## thallium(I) telluride (C2/c, monoclinic)
vdW-DF-cx results
formation energy: -0.26 eV per atom
experiment: formation enthalpy = -80.3 kJ/mol, or -0.277 eV/atom (298 K)

## Sr-Mg-Cu compound SrMg2Cu (R3m, rhombohedral)
DFT-PBEsol results
formation energy: 0.02 eV per atom

## barium cerium tantalum nitride (Ba2CeTa2N6) (I4/mmm, tetragonal)
DFT-r2SCAN results
formation energy: -1.49 eV per atom

## FeTaO4 (F222)
DFT-PBEsol results
formation energy: -2.20 eV per atom

## cubic GaV4S8
HSEsol results
formation energy: -1.22 eV per atom

## niobium copper gold arsenide (NbCuAu3As2) (P-6, hexagonal), no spin
r2SCAN+rVV10 results
formation energy: -0.05 eV per atom

## TaMo2CN2 (P3m1, trigonal)
PET-OMat-S (machine-learned potential) results
formation energy: -0.55 eV per atom

## Ga34Ge3S35 (Cm, monoclinic)
HSE06+D3 results
formation energy: -0.68 eV per atom